With r2SCAN, we obtain for GaAlP2 (gallium aluminum phosphide) (R-3m, #166) a unit cell volume (hexagonal axes) of 498.4 Å³ and a number of formula units Z of 6.